Calculated properties

Formula & Theory & Remark & Thermal conductivity (Allen-Feldman, 600 K) [W/(m K)] \\
\hline
a-Si$_{0.86}$Mg$_{0.14}$O$_{1.86}$ & r2SCAN+rVV10 & a learned potential made the glass; this method failed its lab check; its conductivities tend to be low & 1.12 \\